Computed values

formula; space group; theory; remark; result
AlPt7; Fm-3m, cubic; r2SCAN; -; cell volume (32 atoms) 481.6 Å³
Mn2Ca3O7; I4/mmm, tetragonal; r2SCAN+U; -; "cell volume V 265.0 Å³; number of atoms in the cell 24; volume per atom 11.04 Å³"
TcOF4; C2/c, monoclinic; rVV10; -; "unit cell volume 1335 Å³; number of atoms in the cell 96"
Pt3S2O2Te2; Cm, monoclinic; HSE06; doubtful: it relaxed to a cell whose proportions differ from the given one's by over 8%; "cell volume V 333.9 Å³; number of formula units Z 2"
CuCoTi2; P4/mmm, tetragonal; MACE-MPA-0 (machine-learned potential); -; unit cell volume (Z = 1) 55.45 Å³
InGaAlAsSb2; P1; r2SCAN; -; unit-cell volume (6 atoms) 172.8 Å³
TiHfN2; Pmmn, orthorhombic; PBE; -; "unit cell volume 85.53 Å³; number of atoms in the cell 8; volume per atom 10.69 Å³"
Mg2SnGe5O8; Pm; PBEsol; -; cell volume (16 atoms) 214.7 Å³
Fe6Li4O11; P21, monoclinic; r2SCAN; -; "conventional cell volume 492.2 Å³; number of atoms in the cell 42"
Au4CuBi4; I-42m; vdW-DF3-opt1; -; cell volume V (Z = 2) 429.1 Å³
MgS2; R-3m, rhombohedral; PBEsol; -; cell volume V (hexagonal axes, Z = 3) 182.5 Å³
Ti4PbZnN2; P-6m2, hexagonal; PBEsol; -; "volume of the unit cell 110.1 Å³; number of atoms in the cell 8; volume per atom 13.76 Å³"